compound & symmetry & method & cell volume [Å³] & number of atoms in the cell & volume per atom [Å³] \\
\hline
Sb2Te3 (antimony telluride) & P-3m1, trigonal & rev-vdW-DF2 & 168.6 & 5 & 33.72 \\